First-principles data

We ran r2SCAN+U on huntite-type cerium scandium borate and found that its elastic constant C11 is 300 GPa, its elastic constant C12 is 158 GPa, its elastic constant C13 is 106 GPa, its elastic constant C33 is 184 GPa, its elastic constant C44 is 45.6 GPa and its elastic constant C14 is 32.3 GPa.

We ran DFT (r2SCAN) on NiCo₃Zr₂ (space group R3̄m) and found that its elastic constant C11 is 284 GPa, its elastic constant C12 is 145 GPa, its elastic constant C13 is 97.1 GPa, its elastic constant C33 is 214 GPa, its elastic constant C44 is 60.7 GPa and its elastic constant C14 is 13.4 GPa.

When Al₄IrCaSi₂ (space group P4/mmm) is calculated with DFT (r2SCAN), the elastic constant C11 is 178 GPa, the elastic constant C12 is 61.0 GPa, the elastic constant C13 is 64.1 GPa, the elastic constant C33 is 183 GPa, the elastic constant C44 is 63.7 GPa and the elastic constant C66 is 51.3 GPa.

When Ni9Zn2Al (space group P4/mmm) is calculated with DFT (r2SCAN), the elastic constant C11 is 252 GPa, the elastic constant C12 is 169 GPa, the elastic constant C13 is 167 GPa, the elastic constant C33 is 253 GPa, the elastic constant C44 is 134 GPa and the elastic constant C66 is 134 GPa.

We ran DFT (r2SCAN) on RhRu₂ (space group Cmcm) and found that its elastic constant C44 is 136 GPa, its elastic constant C55 is 133 GPa and its elastic constant C66 is 172 GPa.

We ran DFT (r2SCAN) on SrZnOSe (space group P63mc) and found that its elastic constant C11 is 113 GPa, its elastic constant C12 is 51.0 GPa, its elastic constant C13 is 38.8 GPa, its elastic constant C33 is 87.0 GPa and its elastic constant C44 is 30.9 GPa.

When YMg3Au4 (space group P4/mmm) is calculated with DFT (r2SCAN), the elastic constant C11 is 140 GPa, the elastic constant C12 is 50.2 GPa, the elastic constant C13 is 78.3 GPa, the elastic constant C33 is 122 GPa, the elastic constant C44 is 38.2 GPa and the elastic constant C66 is 22.6 GPa.

When ZrSrSi₂O₇ (space group C2) is calculated with DFT (r2SCAN), the elastic constant C46 is 24.4 GPa.

We ran DFT (r2SCAN) on Na2BaMg(PO4)2 (space group P-3) and found that its elastic constant C11 is 173 GPa, its elastic constant C12 is 69.0 GPa, its elastic constant C13 is 46.2 GPa, its elastic constant C33 is 135 GPa, its elastic constant C44 is 50.8 GPa and its elastic constant C14 is -3.1 GPa.

We ran r2SCAN+rVV10 on Ga₂TeSeS (space group Cc) and found that its elastic constant C44 is 19.1 GPa, its elastic constant C55 is 18.9 GPa, its elastic constant C66 is 19.3 GPa, its elastic constant C15 is -3.0 GPa, its elastic constant C25 is 0.1 GPa and its elastic constant C35 is -3.9 GPa.

We ran DFT (r2SCAN) on Cu₆OF₁₁ (space group P1) and found that its elastic constant C11 is 126 GPa, its elastic constant C12 is 77.8 GPa, its elastic constant C13 is 80.6 GPa, its elastic constant C22 is 135 GPa, its elastic constant C23 is 91.2 GPa and its elastic constant C33 is 134 GPa.

We ran r2SCAN+U on Fe12O13 (space group P1) and found that its elastic constant C45 is 0.3 GPa, its elastic constant C46 is -1.4 GPa and its elastic constant C56 is 4.0 GPa.

When Mn₂Ba₂O₅ (space group Pbam) is calculated with r2SCAN+U, the elastic constant C44 is 82.3 GPa, the elastic constant C55 is 84.9 GPa and the elastic constant C66 is 71.0 GPa.

We ran r2SCAN+rVV10 on beta-triniobium octabromide and found that its elastic constant C11 is 104 GPa, its elastic constant C12 is 27.7 GPa, its elastic constant C13 is 8.6 GPa, its elastic constant C33 is 35.3 GPa, its elastic constant C44 is 7.1 GPa and its elastic constant C14 is 0.7 GPa.

We ran r2SCAN+U+rVV10 on C₁₂H₁₆I₃KMnO₁₅ (space group P1) and found that its elastic constant C45 is -0.3 GPa, its elastic constant C46 is 1.3 GPa and its elastic constant C56 is -2.1 GPa.

When wurtzite cadmium sulfide is calculated with r2SCAN+rVV10 and r2SCAN, the elastic constant C11 is 85.4 GPa, the elastic constant C12 is 55.4 GPa, the elastic constant C13 is 48.1 GPa, the elastic constant C33 is 93.6 GPa and the elastic constant C44 is 13.8 GPa. Experimentally, CdS (P63mc) has a C11 of 85.65 GPa (hexagonal, single crystal, 298 K), a C12 of 50.4 GPa (single crystal, 298 K), a C13 of 48 GPa (greenockite, single crystal), a C33 of 94.8 GPa (single crystal, 298 K) and a C44 of 14.87 GPa (hexagonal, single crystal, 298 K).